DFT results

1. amorphous (SnO2)0.65(Ga2O3)0.25(ZnO)0.1: r2SCAN+rVV10 (remark: a learned potential made the glass) density 6.191 g/cm^3, E 130.025 GPa, average cation coordination number 5.368, mean bond distance 2.010 angstrom, formation energy E_f -1.825 eV per atom
2. AlGe2AsO8 in Immm: r²SCAN density 5.68 g/cm^3, energy relative to the most stable decomposition products 13 meV/atom, crystal binding energy relative to isolated atoms 5.06 eV per atom
3. As2Ca2Fe2LaLuN6Nb2SSr in I4mm, No. 107: r²SCAN density 5.84 g/cm^3, energy relative to the most stable decomposition products 19 meV/atom, crystal binding energy relative to isolated atoms 5.47 eV per atom, density of states at the Fermi energy 0.04 per eV per atom
4. amorphous Ge40Se60: a learned potential density 4.378 g/cm^3, total atom concentration 34.490 atoms/nm³, average CN 2.802
5. Hf3TiN4 in R-3m: GGA-PBEsol density 12.17 g/cm^3, energy relative to the most stable decomposition products 33 meV/atom, density of states at the Fermi energy 0.32 per eV per atom
6. Au2Pd7Y3 in Cmmm, No. 65: r2SCAN+rVV10 density 11.25 g/cm^3, energy relative to the most stable decomposition products 15 meV/atom, crystal binding energy relative to isolated atoms 5.20 eV per atom, density of states at the Fermi energy 0.13 per eV per atom
7. O10Sn3Ti2 in Cmm2, No. 35: r²SCAN density 5.93 g/cm^3, energy relative to the most stable decomposition products 32 meV/atom, crystal binding energy relative to isolated atoms 5.59 eV per atom
8. ZnMnO2 in P3m1: r²SCAN density 5.11 g/cm^3, energy relative to the most stable decomposition products 21 meV/atom, crystal binding energy relative to isolated atoms 4.35 eV per atom
9. amorphous Ge36As18Te46: r2SCAN+rVV10 (remark: a learned potential made the glass) density 5.30 g/cm^3
10. amorphous (HfO2)0.864(Ta2O5)0.136: r2SCAN+rVV10 (remark: a learned potential made the glass) density 9.107 g/cm^3, E 146.824 GPa, average cation coordination number 6.360, mean bond distance 2.085 angstrom, formation energy E_f -3.543 eV per atom
11. RuSe5Y6 in C2/m, No. 12: r²SCAN density 5.75 g/cm^3
12. Sb2F5 in Pnnm: r2SCAN+rVV10 density 5.09 g/cm^3, energy relative to the most stable decomposition products 64 meV/atom, crystal binding energy relative to isolated atoms 3.76 eV per atom
13. ThRuP8 in P-31c: r²SCAN density 5.18 g/cm^3, energy relative to the most stable decomposition products 63 meV/atom, crystal binding energy relative to isolated atoms 4.52 eV per atom
14. InO6SnSrY in R3, No. 146: r²SCAN density 5.949 g/cm^3, average nearest-neighbour interatomic distance 2.147 angstrom, unit-cell edge length a 5.712 angstrom, c-axis lattice parameter 15.00 angstrom, average nearest-neighbor distance at the 6-coordinate Y site 2.272 angstrom
15. CeNiSi2 in Cmcm, No. 63: r²SCAN density 6.23 g/cm^3 [measured: density 6.12 g/cm³ (CeNiSi2 type, X-ray density, X-ray diffraction)]
16. amorphous Si0.84Al0.16O1.646N0.183: r2SCAN+rVV10 (remark: a learned potential made the glass) density 2.385 g/cm^3, E 84.928 GPa, average cation coordination number 4.005, mean bond distance 1.657 angstrom, formation energy E_f -2.755 eV per atom
17. Fe2PdSi2 in C2/m, No. 12: r²SCAN density 6.74 g/cm^3, energy relative to the most stable decomposition products 245 meV/atom, crystal binding energy relative to isolated atoms 4.69 eV per atom
18. amorphous Sb40Te24S36: r2SCAN+rVV10 (remark: a learned potential made the glass) density 4.88 g/cm^3
19. SrCa2In2N4 in P21/m: HSE density 4.94 g/cm^3
20. S6Ti5 in P-3m1, No. 164: r2SCAN+rVV10 density 4.05 g/cm^3, energy relative to the most stable decomposition products 86 meV/atom, crystal binding energy relative to isolated atoms 5.51 eV per atom, density of states at the Fermi energy 0.35 per eV per atom
21. Cs2CoO3 in Cmce: r²SCAN density 4.77 g/cm^3, energy relative to the most stable decomposition products -28 meV/atom, crystal binding energy relative to isolated atoms 3.91 eV per atom
22. IrNi6 in R-3, No. 148: r²SCAN density 11.56 g/cm^3, energy relative to the most stable decomposition products 2 meV/atom, crystal binding energy relative to isolated atoms 5.01 eV per atom, density of states at the Fermi energy 1.02 per eV per atom
23. TaVO5 in P212121: r2SCAN+rVV10 density 4.65 g/cm^3, energy relative to the most stable decomposition products -16 meV/atom, crystal binding energy relative to isolated atoms 6.77 eV per atom
24. Cu3Nb2O8 in P-1, No. 2: r2SCAN+U density 5.59 g/cm^3, energy relative to the most stable decomposition products 16 meV/atom